r²SCAN run on CoNi2Cu2 (space group R-3m) finished: lowest optical phonon frequency at Γ = 79 cm-1, maximum zone-center phonon frequency without the nonanalytic correction = 291 cm-1